Computed values

Zr3C2Bi2 (space group R-3m)
functional: r2SCAN+D4
unit cell volume (hexagonal axes): 420.4 Å³
number of atoms in the cell: 21
volume per atom: 20.02 Å³

HgZnS2 (space group No. 156)
functional: Stillinger-Weber (force field)
unit cell volume: 267.8 Å³
number of formula units Z: 3

molybdenum trichloride (space group No. 167)
functional: MACE-MPA-0 (machine-learned potential)
cell volume (hexagonal axes): 563.4 Å³
number of formula units Z: 6

R8 Ge (space group R-3)
functional: Tersoff (force field)
unit cell volume (hexagonal axes, 24 atoms): 502.2 Å³

Y4SnWS2 (space group No. 10)
functional: HSE
volume of the conventional unit cell (Z = 1): 188.3 Å³

Li2Fe2Ru2O9 (space group Pbcn)
functional: r²SCAN
cell volume: 595.2 Å³
number of atoms in the cell: 60
volume per atom: 9.920 Å³

Sr7Ag7CuCd(AsO4)8 (space group No. 8)
functional: HSE
unit cell volume: 1687 Å³
number of formula units Z: 2
volume per atom: 15.06 Å³

BeTe (space group F-43m)
functional: r2SCAN+D3(BJ)
unit-cell volume: 177.4 Å³
number of formula units Z: 4

BaMgZnGa2 (space group F222)
functional: OFR2
conventional cell volume: 456.8 Å³
number of formula units Z: 4

Ba2Sr2O(O2)3 (space group P4/mmm)
functional: HSE
volume of the unit cell (11 atoms): 177.6 Å³
volume per atom: 16.15 Å³

Cr23C6 (space group No. 225)
functional: revPBE
volume of the unit cell (Z = 4): 1188 Å³
volume per atom: 10.24 Å³

YTaS4 (space group No. 13)
functional: PET-OMAD-S (machine-learned potential)
cell volume V: 252.6 Å³
number of formula units Z: 2
volume per atom: 21.05 Å³

TaSn2 (space group No. 180)
functional: r²SCAN
conventional cell volume: 185.0 Å³
number of formula units Z: 3

Sn2TiO4 (space group No. 135)
functional: GGA-PBEsol
cell volume V: 424.7 Å³
number of atoms in the cell: 28
volume per atom: 15.17 Å³

Mn5Cr4O12 (space group No. 2)
functional: r2SCAN+U
unit cell volume (Z = 2): 457.4 Å³

Li3AgH4Se4 (space group No. 3)
functional: PET-OMat-S (machine-learned potential)
conventional cell volume: 230.5 Å³
number of atoms in the cell: 12